| Compound | Symmetry | Functional | Energy above hull (E$_{hull}$) [meV per atom] | Cohesive energy of the solid [eV/atom] | Theoretical density [g/cm^3] |
|---|---|---|---|---|---|
| monoclinic Ba$_4$AsPCl$_2$ | No. 10 | r2SCAN+rVV10 | 1 | 4.28 | 4.27 |